| formula | space group | theory | result |
|---|---|---|---|
| CaNi4In | F-43m | r2SCAN | unit cell volume (24 atoms) 339.8 Å³; volume per atom 14.16 Å³ |
| tetragonal Ga2ScAlO6 | P4/mmm, No. 123 | PBE | unit cell volume (10 atoms) 118.5 Å³ |
| MgCdZn4O6 | P3 | r2SCAN | unit cell volume 150.3 Å³; number of atoms in the cell 12 |
| tetragonal CoCuAl4 | P4/mmm, No. 123 | MACE-MPA-0 (machine-learned potential) | unit cell volume (Z = 1) 92.90 Å³ |
| cubic TaWMo2 | Fm-3m, No. 225 | r2SCAN | unit cell volume 258.6 Å³; number of formula units Z 4; volume per atom 16.16 Å³ |
| tetragonal Ti2Ag5 | I4/mmm, No. 139 | PET-OMat-S (machine-learned potential) | unit cell volume 246.8 Å³; number of formula units Z 2 |
| monoclinic TaNbGaB | Cm, No. 8 | MS-PBEl | unit cell volume (16 atoms) 239.2 Å³; volume per atom 14.95 Å³ |
| cubic CuBr2 | Pa-3, No. 205 | PBEsol | unit cell volume 249.0 Å³; number of atoms in the cell 12; volume per atom 20.75 Å³ |